We ran MACE-MPA-0 (machine-learned potential) on Cu$_6$Co in #12 and found that its unit-cell volume (Z = 2) is 166.0 Å³.

When In$_3$Al$_3$Co$_4$Mn$_2$ in #139 is calculated with GGA-PBEsol (remark: doubtful: two programs disagree under PBEsol), the volume of the conventional unit cell is 324.3 Å³, the number of formula units Z is 2 and the volume per atom is 13.51 Å³.

When K$_2$S$_3$O$_{10}$ in #5 is calculated with r²SCAN, the unit cell volume (Z = 2) is 468.6 Å³.

We ran PET-OMAD-S (machine-learned potential) on Zr$_3$Si$_3$N$_8$ in #146 and found that its unit cell volume (hexagonal axes) is 490.3 Å³ and its number of formula units Z is 3.

When rock-salt MgS in Fm-3m is calculated with PET-OMat-S (machine-learned potential), the unit cell volume is 142.7 Å³, the number of formula units Z is 4 and the volume per atom is 17.84 Å³.

We ran r²SCAN on CrPd3Au2 in Cmmm and found that its unit cell volume is 188.4 Å³, its number of atoms in the cell is 12 and its volume per atom is 15.70 Å³.

When Ba6Zn6Ge3Sn2Si in P-62m is calculated with r²SCAN, the volume of the conventional unit cell is 519.7 Å³ and the number of atoms in the cell is 18.

When WCl$_4$ (tungsten tetrachloride) in #12 is calculated with B3LYP, the volume of the conventional unit cell is 1066 Å³, the number of atoms in the cell is 20 and the volume per atom is 53.32 Å³.

We ran EAM (force field) on Au$_8$Ni in #139 and found that its conventional cell volume is 294.7 Å³ and its number of formula units Z is 2.

When spinel mercury chromite is calculated with r2SCAN+U, the unit cell volume is 658.0 Å³ and the number of formula units Z is 8.

We ran r²SCAN on Ba$_2$O$_5$S in #12 and found that its volume of the conventional unit cell is 565.4 Å³ and its number of formula units Z is 4.

We ran r2SCAN+U+rVV10 on MnTlH$_2$Cl$_8$ in #12 and found that its unit cell volume is 549.8 Å³, its number of atoms in the cell is 24 and its volume per atom is 22.91 Å³.